At the N12 level, CsKLi2O2 in Cm shows a cell volume V of 217.0 Å³ and a number of formula units Z of 2.
At the r²SCAN+rVV10 level, K3Hg2Cl7 in I4/mmm shows a unit cell volume of 703.9 Å³, a number of atoms in the cell of 24 and a volume per atom of 29.33 Å³.
At the PBEsol level, CuAg3Cd2Ge2Se4Te4 in P1 shows a unit cell volume (16 atoms) of 438.4 Å³.
According to r2SCAN, CuAlGaS3Br in Cm has a volume of the unit cell of 302.1 Å³ and a number of formula units Z of 2.